| compound | symmetry | case | functional | remark | result |
|---|---|---|---|---|---|
| CoSb2S2O4F12 | P-1 | (001) surface, ending in F over F and O, from the bulk band edges | HSE06 | - | surface electron affinity (EA) 4.75 eV |
| AgSc2YO | P4/mmm | - | r2SCAN | - | ε″ (interband, 0.5 eV) 36; ε″ (interband, 0.75 eV) 28; ε″ (interband, 1 eV) 22; ε″ (interband, 1.25 eV) 19; ε″ (interband, 1.5 eV) 18; ε″ (interband, 2 eV) 15 |
| cristobalite-type boron arsenate | I-4 | hole self-trapping | r2SCAN | - | polaron self-trapping energy 0.91 eV; energy level above the valence band maximum 2.34 eV; lattice deformation energy 1.43 eV |
| VCsOF3 | Pbam | - | r2SCAN | - | maximum local magnetic moment 0.72 Bohr magnetons; magnetization 0.00 T; min(E_non-FM) − E_FM -10 meV per magnetic atom |
| PuPaCl5 | P21/m | - | r²SCAN+rVV10 | - | electron effective mass m_e* along the b direction 12 m_e; effective mass of electrons at an angle of 3° to [101] 28 m_e |
| Al3B3N3Sb2P | P31m | - | HSE06 | doubtful: it includes the strain energy of another functional's geometry | ΔH_f -0.44 eV per atom |
| AgYS2(10-14) surface | R3m | - | r2SCAN | may be polar | surface energy σ 0.54 J/m^2 |
| V2IrSe6 | P-1 | - | r²SCAN+rVV10 | - | Ir 5d projected DOS at the Fermi level (states/eV per Ir atom) 0.14; V 3d projected DOS at the Fermi level (states/eV per V atom) 0.35; Se 4p projected DOS at the Fermi level (states/eV per Se atom) 0.25 |
| melt-quenched amorphous Ge39Si24Te37 | - | - | r²SCAN with HSE06's shift | a learned potential made the glass | refractive index (1550 nm) 4.257 |
| thallium nickelate | Pnma | - | r²SCAN+U | - | EFG V_zz (Tl) -14.6 ×10²¹ V/m²; η of the EFG at Tl 0.47; EFG V_zz (Ni) 0.44 ×10²¹ V/m²; η of the EFG at Ni 0.96; abs(C_Q) for Ni 1.71 MHz; highest NQR transition frequency for Ni 0.978 MHz |
| GaPt2Y2 | C2/c | - | r2SCAN | - | EFG V_zz (Y) 5.02 ×10²¹ V/m²; η of the EFG at Y 0.67; EFG V_zz (Ga) -3.54 ×10²¹ V/m²; η of the EFG at Ga 0.12; abs(C_Q) for Ga 14.6 MHz; highest NQR transition frequency for Ga 7.33 MHz |
| BiMgLa2 | P4/mmm | - | r²SCAN+rVV10 | - | La spin moment magnitude (with SOC) 0.25 Bohr magnetons |
| InSiTe3 | P-31m | +2.4% biaxial strain in the (0001) plane | MACE-MPA-0+D3(BJ) (machine-learned potential) | - | V/N 31.6 Å3/atom |
| Sc5Se4S | I4/m | - | r2SCAN | - | net magnetic moment μ 0.00 Bohr magnetons per atom |
| Nb2O5(111) (B-type pentoxide structure) with a CuPd(110) overlayer | - | - | r²SCAN+rVV10 with HSE06 band edges | - | electron injection barrier 0.72 eV |
| AuSbO2 | P21/m | - | r2SCAN | - | calculated band gap 1.66 eV |
| Ir5Zn2GaB2 | P4/mbm | - | r2SCAN | - | Fermi-level DOS including spin-orbit effects 0.22 per eV per atom |
| Ruddlesden-Popper ZrBa2S4 | - | n-type conduction | r²SCAN + SOC | The undoped crystal's own electrons and holes change the coefficient by 10 μV/K or more up to 10¹⁸ per cm³ at 900 K, and the second set's often at heavier doping and lower temperature too. Those values hang on the gap, and on giving electrons and holes the same relaxation time. r2SCAN usually makes a gap too narrow. HSE06 gives these bands a gap of 1.35 eV | maximum S²σ/τ at 300 K 7.3 ×10¹⁰ W/(m K² s); maximum S²σ/τ at 600 K 14 ×10¹⁰ W/(m K² s); maximum S²σ/τ at 900 K 20 ×10¹⁰ W/(m K² s) |
| diamond cubic silicon | - | H–Pt defect pair (H_i–Pt_Si) | HSE06 | at or just beyond a band edge in HSE06 | trap level E_t − E_v (-/2-) 1.24 eV; trap depth E_c − E_t (-/2-) -0.09 eV |
| h-boron nitride | - | H–N defect pair (H_i–N_B) | HSE06 | the host may rearrange around N_B(-1) | pairing energy (energy cost of separating the pair) for (N_B–H_i)^2- formed from N_B^- + H_i^- 1.78 eV |
| CaHfO3 | Imma | - | r²SCAN shifted to the HSE06 gap | - | direct optical absorption onset E_onset at 1 μm⁻¹ 6.13 eV; calculated energy difference ΔE (absorption onset minus band gap) 0.47 eV; direct optical absorption onset E_onset at 10 μm⁻¹ 6.53 eV; α_direct at λ = 589 nm 0.00 per μm; theoretical maximum power conversion efficiency of a 0.5 μm thick solar cell from direct absorption 0.0 % |
| NaH2SeI | Pmma | - | r²SCAN+rVV10 | - | calculated band gap 4.02 eV |
| Mg4Pd15Sb | P4/mmm | - | r2SCAN | - | g(E_F) 0.77 per eV per atom |
| LiIn11P12F72 | P-3m1 | - | HSE06 | - | calculated band gap 5.68 eV |